Computed values

[DFT-PBE] CaPb2Cl6 (space group I4/mmm, no. 139): volume of the conventional unit cell (Z = 2) = 550.6 Å³
[DFT (r2SCAN)] Zn2Cd3S5 (space group I-4m2, no. 119): cell volume = 458.6 Å³, number of formula units Z = 2, volume per atom = 22.93 Å³
[DFT-PBE] Pt3GeSi (space group Cmcm, no. 63): unit cell volume = 317.2 Å³, number of formula units Z = 4
[DFT-PBEsol] MgZnGa4O8 (space group Amm2): volume of the conventional unit cell = 265.6 Å³, number of atoms in the cell = 28, volume per atom = 9.485 Å³
[DFT (LDA)] YGe2SbTe5 (space group P3m1, no. 156): unit cell volume = 254.3 Å³, number of formula units Z = 1
[SevenNet-0 (machine-learned potential)] Sn4Ge4SeSTe6 (space group P-1): unit cell volume (16 atoms) = 456.7 Å³, volume per atom = 28.54 Å³
[DFT-PBE] iron monogermanide (FeGe) (space group C2/m, no. 12): unit cell volume (Z = 8) = 221.6 Å³, volume per atom = 13.85 Å³
[DFT-PBEsol] Pt2Co2SiTi3 (space group Pm, no. 6): unit cell volume = 110.2 Å³, number of atoms in the cell = 8